MnPO4 (manganic phosphate) (Pnma, no. 62) by HSE06 → calculated least direct gap 2.55 eV
Bi2Te3 (bismuth(III) telluride) (C2/m, no. 12), tellurium-site iodine, site 4i at 0.43 0 0.14, in the growth that favours it most by r2SCAN+rVV10 with HSE06 band edges → formation energy with Fermi level at valence band top (charge +1) 0.31 eV, formation energy with Fermi level at valence band top (charge 0) 0.85 eV, formation energy with Fermi level at valence band top (charge -1) 1.85 eV
Al2O3 (Pna21), interstitial H by r2SCAN with HSE06 band edges → transition level above valence band (+1/-1) 4.88 eV, transition level below conduction band (+1/-1) 2.12 eV
Cu2Mg2(PO4)2(OH)2·5H2O (C2/c, no. 15) by r2SCAN+U+rVV10 → quadrupole coupling size (Mg) 1.58 MHz, highest NQR line (Mg) 0.460 MHz, field gradient Vzz (P) 3.12 ×10²¹ V/m², field gradient's asymmetry (P) 0.30
HgNiPaSe3 (P-1) by r2SCAN+rVV10 shifted to the HSE06 gap → calculated onset above band gap 0.05 eV, onset of direct absorption at 10 per μm 1.28 eV, direct absorption at 589 nm 25 per μm, efficiency of an ideal solar cell 0.5 μm thick by direct absorption 31.2 %
B2CuO6Sr2 (P2_1/c, no. 14), neutral copper on the strontium site, 44-atom cell by PBEsol → mean outward shift of the defect site's first shell of neighbours -0.028 Å, largest shift of a host atom 0.464 Å
AlO4V2 (I4_1/amd, no. 141), Al 2p core electrons, reference: aluminium, in space group 225 by r²SCAN → binding energy from the Fermi level 74.09 eV, binding energy shift 1.39 eV, initial state part of the shift -0.22 eV, screening part of the shift 1.61 eV
Au2Sr3Zn4 (C2/m, no. 12) by r²SCAN → states at the Fermi level per eV per atom of its element (Sr 4d) 0.80, states at the Fermi level per eV per atom of its element (Au 5d) 0.048, states at the Fermi level per eV per atom of its element (Zn 3d) 0.005